YBiAl2O6 (R3) by HSE06 => formation energy per atom -2.74 eV atom⁻¹
Bi2HgSe2Cl4 (C2/m) by r²SCAN => formation energy per atom -0.77 eV atom⁻¹
Lu6MnTl2 (P-62m) by r²SCAN => formation energy per atom -0.23 eV atom⁻¹
Cs2AgZrF8 (P4/m) by r²SCAN => formation energy per atom -3.05 eV atom⁻¹
Ba2LaAs2 (R-3m) by r2SCAN+rVV10 => formation energy per atom -1.35 eV atom⁻¹
Zr6WSb2 (P-62m) by PBEsol => formation energy per atom -0.45 eV atom⁻¹
Ni2Co3O8 (R-3m) by r2SCAN+U => formation energy per atom -0.98 eV atom⁻¹
GaNH2 (P3m1) by r2SCAN+D4 => formation energy per atom -0.32 eV atom⁻¹
Li3TeF (Pm-3m) by r2SCAN+rVV10 => formation energy per atom -1.92 eV atom⁻¹
ThRh2Ge2 (I4/mmm) by r²SCAN => formation energy per atom -0.92 eV atom⁻¹
Hf3Ti2Rh3 (P6_3/mcm) by r²SCAN => formation energy per atom -0.72 eV atom⁻¹
Nb5S2 (I4/mmm), no spin by r2SCAN+rVV10 => formation energy per atom -0.68 eV atom⁻¹
Li3LaBi2 (P-3m1) by r²SCAN => formation energy per atom -0.89 eV atom⁻¹
Hf2SiS6 (P-31m) by r2SCAN+D4 => formation energy per atom -1.33 eV atom⁻¹